With MACE-MPA-0 (machine-learned potential), we obtain for Ga$_{5}$NAs$_{4}$ (space group #82) a frequency of the lowest Γ-point optical mode (negative values denote imaginary frequencies) of 85.99 cm-1.
Calculations on CdHg2Te3 (space group P3m1) with r²SCAN yield a frequency of the lowest Γ-point optical mode (negative values denote imaginary frequencies) of 19.04 cm-1, a lattice thermal conductivity at 300 K, averaged over x, y and z of 1.264 W/(m·K), a κ$_{L}$ (⊥ c, 300 K) of 1.276 W/(m·K), a c-axis phonon thermal conductivity κ$_{ph}$ at T = 300 K of 1.239 W/(m·K) and an average lattice thermal conductivity of the isotopically pure crystal at 300 K of 1.268 W/(m·K).
With PET-OMAD-S (machine-learned potential), we obtain for HfZrMo$_{2}$ (space group #123) a frequency of the lowest Γ-point optical mode (negative values denote imaginary frequencies) of 94.82 cm-1.
Calculations on InAl$_{2}$N$_{3}$ (space group #9) (using the GaAl$_{2}$N$_{3}$ cell parameters) with r²SCAN yield a frequency of the lowest Γ-point optical mode (negative values denote imaginary frequencies) of 116.1 cm-1, a ⟨ε$_{∞}$⟩ of 4.869 and a mean long-wavelength refractive index of 2.207.
With r²SCAN, we obtain for AgTl$_{2}$AlF$_{6}$ (space group #225) a frequency of the lowest Γ-point optical mode (negative values denote imaginary frequencies) of 33.58 cm-1.
Calculations on Y$_{6}$Pd$_{2}$LiZn$_{3}$ (space group #107) (using the Y$_{6}$Pd$_{2}$LiAg$_{3}$ cell parameters) with MACE-MPA-0 (machine-learned potential) yield a frequency of the lowest Γ-point optical mode (negative values denote imaginary frequencies) of 50.20 cm-1.
With PET-OMAD-S (machine-learned potential), we obtain for LaRhGa5 (space group P4/mmm) a frequency of the lowest Γ-point optical mode (negative values denote imaginary frequencies) of 69.31 cm-1.
With r2SCAN+D3(BJ), we obtain for MoSSe (space group #156) a frequency of the lowest Γ-point optical mode (negative values denote imaginary frequencies) of 18.95 cm-1.
Calculations on zinc-blende MgTe ([001] axis strained uniaxially by +1.6%) with GGA-PBEsol yield a frequency of the lowest Γ-point optical mode (negative values denote imaginary frequencies) of 237.6 cm-1, a lattice thermal conductivity at 300 K, averaged over x, y and z of 11.30 W/(m·K), a κ$_{L}$ (⊥ c, 300 K) of 11.12 W/(m·K), a c-axis phonon thermal conductivity κ$_{ph}$ at T = 300 K of 11.68 W/(m·K) and an average lattice thermal conductivity of the isotopically pure crystal at 300 K of 11.66 W/(m·K).
Calculations on Mg2InN (space group P63/mmc) with GGA-PBEsol yield a frequency of the lowest Γ-point optical mode (negative values denote imaginary frequencies) of 25.29 cm-1, a basal-plane resistivity due to electron-phonon scattering at 300 K of 27.67 micro-ohm cm, a phonon contribution to the c-axis resistivity at 300 K of 129.8 micro-ohm cm, a λ$_{ep}$ of 0.668 and a mean free path l$_{e}$ of conduction electrons at 300 K of 5.067 nm.
With GGA-PBEsol, we obtain for YLi$_{5}$F$_{8}$ (space group #119) (using the LaLi$_{5}$F$_{8}$ cell parameters) a frequency of the lowest Γ-point optical mode (negative values denote imaginary frequencies) of -74.86 cm-1.
Calculations on ZrTiCo$_{2}$Cu$_{2}$In$_{2}$ (space group #115) ((110) biaxial strain, ε = -1.6%) with GGA-PBEsol yield a frequency of the lowest Γ-point optical mode (negative values denote imaginary frequencies) of 49.01 cm-1.
Calculations on low quartz (SiO$_{2}$) (shear strain of +2.25% between the [1$\bar{1}$00] and [0001] directions) with rigid-ion Morse (force field) yield a frequency of the lowest Γ-point optical mode (negative values denote imaginary frequencies) of 164.0 cm-1.
With r²SCAN, we obtain for Co$_{7}$Pb (space group #139) (remark: doubtful) a frequency of the lowest Γ-point optical mode (negative values denote imaginary frequencies) of 40.61 cm-1.
Calculations on YHf2N3 (space group P-3m1) with SevenNet-0 (machine-learned potential) yield a frequency of the lowest Γ-point optical mode (negative values denote imaginary frequencies) of 80.60 cm-1.
Calculations on D019 WCo$_{3}$ (space group #194) ((10$\bar{1}$0) biaxial strain, ε = -1.5%) with GGA-PBEsol yield a frequency of the lowest Γ-point optical mode (negative values denote imaginary frequencies) of 108.8 cm-1.